Simulation summary

Compound, Space group, Theory, Result
NpFr2O2Br4, P21/c, r2SCAN+U, average atomic basin volume of francium from Bader analysis 44.3 Å³; average atomic basin volume of neptunium from Bader analysis 16.7 Å³; average atomic basin volume of oxygen from Bader analysis 18.3 Å³; average atomic basin volume of bromine from Bader analysis 42.7 Å³
Ga2Pt9Co, P4/mmm, DFT-r2SCAN, average atomic basin volume of cobalt from Bader analysis 9.7 Å³; average atomic basin volume of platinum from Bader analysis 16.4 Å³; average atomic basin volume of gallium from Bader analysis 10.2 Å³